First-principles data

[PBEsol] L12 Ni3Ge (space group No. 221): mean magnitude of the group velocity on the Fermi surface = 1.646 10⁵ m/s, free-carrier plasma energy averaged over all directions = 1.777 eV, ρ × λ (directional average) = 25.42 10⁻¹⁶ Ω m²